Within LDA against the same mixture relaxed again, MgZrAs$_2$ (P6$_3$mc) (compare: mixture) is found to have a LDA energy relative to the mixture of competing phases of 45 meV per atom.